Simulation summary

crystal  space group  case  theory  remark  surface semilocal ionisation energy [eV]  surface semilocal electron affinity [eV]
ZnSeCl  P-3m1, No. 164  (0001) surface plane  r²SCAN+rVV10  about 1.4 eV less on a face of like energy; the crystal distorts in a learned potential  8.25  6.78
WMg<sub>3</sub>N<sub>4</sub>  Pmn2<sub>1</sub>, No. 31  (0 1 0) surface plane  r2SCAN  -  5.15  1.03